DFT results

Formula	Symmetry	Case	Functional	Remark	Static dielectric constant κ
Zn₂TiON₂	P6₃mc, hexagonal	-	r²SCAN	-	12.7
Ge₇F₁₆	Cc, monoclinic	-	r²SCAN and r²SCAN+rVV10	-	20.8
CrSb(PO₄)₂	P2₁/m, monoclinic	-	r²SCAN+U and HSE06	-	11.6
LiCa₂AgI₆	R3, rhombohedral	-	PBEsol	-	9.9
indium sesquioxide	C2/m, monoclinic	-	r²SCAN	-	21.3
ordered NaMgAs₀.₅Sb₀.₅	P4mm, tetragonal	-	PBEsol	doubtful	18.4
CdHfN₂	P3m1, trigonal	-	LDA	doubtful	36.5
BaCa₂SeO₆	R3̄, rhombohedral	-1% biaxial strain in the (0001) plane	PBEsol	-	13.5
CsLaP₄O₁₂	P2₁, monoclinic	-	r²SCAN	-	6.8
MgMn(CO3)2	R-3	-	r²SCAN+U and HSE06	-	7.6
Cs2ReCl6	Fm-3m	-	r²SCAN+rVV10 and HSE06	-	5.0
FrAgCu₂TeSe	Cm, monoclinic	1 + 1 superlattice	PBEsol	-	7.7